Simulation summary

Formula	Symmetry	Case	Theory	Remark	Result
CsLiB2Cl8	R-3	-	r2SCAN+rVV10	-	cesium 5p occupation number per atom 6.0; mean energy of the filled cesium 5p states measured from the valence band edge -5.56 eV; boron 2p occupation number per atom 2.1; chlorine 3p occupation number per atom 5.3; mean energy of the filled chlorine 3p states measured from the valence band edge -1.60 eV
tetragonal hafnium dihydride (101) contact on tetragonal Ba$_{2}$ZrO$_{4}$(001)	-	-	r2SCAN+rVV10 with HSE06 band edges	this method failed a lab check: a barrier's change between two metals on one substrate	Φ$_{Bn}$ 0.24 eV; Φ$_{Bp}$ 4.37 eV
TiV$_{3}$B$_{4}$	Pmm2	-	r²SCAN	-	calculated VBM–CBM gap 0.0 eV
NpCu$_{4}$Al$_{8}$	I4/mmm	-	r²SCAN	-	K$_{0}$ 115 GPa
InGa$_{2}$N$_{3}$	Imm2	-	HSE06	-	calculated E$_{g}$ (direct) 1.86 eV
Ni$_{21}$Sn$_{2}$P$_{1.333}$B$_{4.667}$	Fm$\bar{3}$m	random mixed crystal	r²SCAN	-	atomic volume 10 Å^3/atom
double perovskite La$_{2}$MgTiO$_{6}$	-	Mn dopant on a Mg site	HSE06	-	ε(+2/+1) − E$_{v}$ 2.20 eV; E$_{c}$ − ε(+2/+1) 2.74 eV; ε(+1/0) − E$_{v}$ 2.74 eV; E$_{c}$ − ε(+1/0) 2.20 eV
perovskite NdTiO$_{3}$	-	absolute temperature 300 K	r2SCAN+U	-	median mean free path of heat carriers 43 nm; median speed of heat-carrying phonons 2.9 km s⁻¹; κ-weighted median phonon relaxation time 12 ps